Within r2SCAN+rVV10, Tl3Nd2PmSe6 in C2/m is found to have an electrons per atom (filled shells, Tl 6s) of 1.9, a band centre from the valence band top (filled shells, Tl 6s) of -4.83 eV, an electrons per atom (filled shells, Tl 6p) of 0.9, an electrons per atom (filled shells, Nd 5d) of 1.8, an electrons per atom (filled shells, Pm 5d) of 1.8 and an electrons per atom (filled shells, Se 4p) of 4.6.
CdMn15O4F24 in Cm was studied in r2SCAN+U, where its bulk modulus equals 110 GPa.
Within r2SCAN+rVV10, a SrMg2N2 (10-11)/BiOI (001) stack is found to have a work of separation of 0.39 J/m² and a shortest distance across of 3.07 Å.
P4/mmm MnPt(001) on F-43m ZnSe(100) was studied in r2SCAN+rVV10, where its shortest distance across equals 2.48 Å and its interface dipole equals -1.75 eV.
Within PET-OMat-S (machine-learned potential), NbWRhCu in Pmm2 (remark: without LO-TO splitting) is found to have a highest zone-center phonon of 235 cm-1.
Within r2SCAN+rVV10, a Ti (10-11)/LiPd (10-11) stack is found to have a work of separation of 3.24 J/m², a shortest distance across of 2.42 Å and a contact potential of 0.229 eV.
Within HSE06 + spin-orbit coupling, p-type transport in CaAgBiF6 in P42nm (remark: The holes are so heavy that they may hop rather than move in bands, which the calculation assumes) is found to have a Seebeck coefficient at 300 K (doping 1e+18 per cm³) of 788 μV/K, a Seebeck coefficient at 300 K (doping 1e+19 per cm³) of 590 μV/K, a Seebeck coefficient at 300 K (doping 1e+20 per cm³) of 392 μV/K and a Seebeck coefficient at 300 K (doping 1e+21 per cm³) of 195 μV/K.
YTaC2 in Pnma was studied in r2SCAN, where its unscreened plasma energy of free electrons equals 2.86 eV, its least unscreened plasma energy over polarisations equals 2.35 eV, its lowest plasmon equals 17.34 eV, its sunlight absorbed by an opaque piece equals 55 %, its daylight through a 10 nm film equals 30 % and its width of hyperbolic range equals 0.00 eV.
Within r2SCAN, the (11-2) surface of β-RuP4 in P-1 (ending in P over P, 2 P, P, P and 3 Ru) is found to have a tensile surface stress averaged over directions of 0.6 N/m.
Within PBEsol, CaLu2O4 in Fd-3m is found to have a shear modulus (Hill average) of 50.48 GPa, a Young's modulus (Hill average) of 133.9 GPa, an elastic constant C11 of 173.3 GPa, an elastic constant C12 of 105.5 GPa and an elastic constant C44 of 65.93 GPa.
NiRh4Ir2Pt2 in C2/m was studied in r2SCAN, where its sizes of spin moments (with spin-orbit coupling, Ni) equals 0.85 μB and its sizes of spin moments (with spin-orbit coupling, Rh) equals 0.19 μB.
AcCmN2 in R-3m was studied in r2SCAN, where its electrons per atom (filled shells, Ac 6d) equals 1.4, its band centre from the Fermi level (filled shells, Ac 6d) equals -2.12 eV, its electrons per atom (filled shells, Ac 5f) equals 0.4, its band centre from the Fermi level (filled shells, Ac 5f) equals -2.36 eV, its electrons per atom (filled shells, Cm 6d) equals 1.4 and its band centre from the Fermi level (filled shells, Cm 6d) equals -2.11 eV.